| Compound | Space group | Method | Result |
|---|---|---|---|
| orthorhombic Sr$_3$Cu$_2$O$_5$ | Immm, no. 71 | r²SCAN | mean-field ordering temperature 430 K; Curie–Weiss temperature -297 K; width of the magnon spectrum 401 meV; maximum spin-wave velocity 230 km/s |
| monoclinic SrGeRuO$_5$ | C2/c, no. 15 | r²SCAN | mean-field ordering temperature 805 K; Curie–Weiss temperature -696 K; width of the magnon spectrum 333 meV; maximum spin-wave velocity 190 km/s |
| trigonal BaAlV$_2$O$_8$ | P$\bar{3}$m1, no. 164 | r²SCAN | mean-field ordering temperature 145 K; Curie–Weiss temperature 145 K; width of the magnon spectrum 773 meV |
| monoclinic Sr$_6$La$_3$Cu$_3$Ti$_3$O$_{20}$ | Cm, no. 8 | r²SCAN | mean-field ordering temperature 629 K; Curie–Weiss temperature -449 K; width of the magnon spectrum 432 meV; maximum spin-wave velocity 170 km/s |
| CuTi2Se4 | C2/m | r²SCAN | mean-field ordering temperature 173 K; Curie–Weiss temperature 160 K; width of the magnon spectrum 343 meV |
| rhombohedral ScCl | R$\bar{3}$m, no. 166 | r²SCAN | mean-field ordering temperature 571 K; Curie–Weiss temperature 571 K; width of the magnon spectrum 642 meV |
| Ti2Se3 | R-3 | r²SCAN | mean-field ordering temperature 109 K; Curie–Weiss temperature 79 K; width of the magnon spectrum 228 meV |
| KVO(AsO4) | Pna21 | r2SCAN+U | mean-field ordering temperature 57 K; Curie–Weiss temperature 57 K |